First-principles data

r2SCAN+U gives FeAlO3 (Pna21) an electron effective mass for density of states calculations of 9.4 m0, a N_C (300 K) of 7.2e+20 cm⁻³, an energy of the next same-spin conduction band above the lowest conduction band of 0.00 eV, an opposite-spin CB edge relative to the overall CB minimum of 0.14 eV, a hole effective mass of 3.4 m0 and a density of states effective mass of holes of 2.0 m0.
DFT (r2SCAN) predicts that NbV5Mn6 (No. 65) has an electron occupation of the 4d subshell per niobium atom of 4.5, a centre of gravity of the occupied Nb 4d states with respect to the Fermi energy of -2.57 eV, an electron occupation of the 3d subshell per vanadium atom of 3.9, a centre of gravity of the occupied V 3d states with respect to the Fermi energy of -1.95 eV, an electron occupation of the 3d subshell per manganese atom of 5.8 and a centre of gravity of the occupied Mn 3d states with respect to the Fermi energy of -2.44 eV.
SevenNet-0 (machine-learned potential) predicts that Ta3Cu2 (No. 139) has a min. optical phonon freq. at Γ (imag. as negative) of 69.52 cm-1.
DFT (r2SCAN) gives Ca3GeN3 (No. 148) a shear modulus G of 56 GPa and a Young modulus of 137 GPa.